DFT results

We ran r²SCAN+rVV10 with HSE06 band edges on a cubic ZnAl2O4 (110)/tetragonal Ga2AsP (100) [zincblende (110)] stack and found that its valence offset (film less substrate) is -3.28 eV and its conduction offset (film less substrate) is 1.00 eV. We ran HSE06 hybrid DFT on the (001) surface of AgCu2AsS4 (I-42m) (ending in half a plane of Cu over 2 S, from the bulk band edges) and found that its surface electron affinity is 4.23 eV. We ran r²SCAN+rVV10 on K3La3USe8 (R-3m, No. 166) and found that its distance to the next valence band of its spin is 0.03 eV. We ran r2SCAN meta-GGA on Ca2MnAs2 (Ibam, No. 72) and found that its energy above hull is 0.0 meV/atom, its cohesive energy is 3.80 eV/atom and its density is 3.94 g/cm³.